Simulation summary

Formula	Symmetry	Functional	400–700 nm absorption cross section per volume of a sphere in water in the small-particle limit [μm²/μm³]	700–1350 nm absorption cross section per volume of a sphere in water in the small-particle limit [μm²/μm³]
tetragonal Sc₄Mg₅Zr	P4/mmm	r2SCAN	21	6.2
MgZr3Al	Cmcm	r2SCAN	14	4.2
orthorhombic Sc₂AgS	Cmcm	r2SCAN	29	6.9
hexagonal LuIr₃B₂	P6/mmm	r2SCAN	15	4.9